Computed values

crystal  symmetry  system  theory  result
Mg₆Zn₃HgS₂Te₈  Cm  under biaxial strain of +2% in the (100) plane  DFT (LDA)  calculated band gap 0.8 eV
Rh₂FeAl  P4/mmm  -  DFT-r2SCAN  shear modulus 98 GPa; Young's modulus 255 GPa
Sc₂Nb₆AsP₃  Amm2  -  DFT-r2SCAN  volume 17 Å³/atom
Zr₂Cu₂Ga₃  Cmcm  -  DFT-r2SCAN  permittivity at 633 nm (ε1) 0.17; permittivity at 633 nm (ε2) 22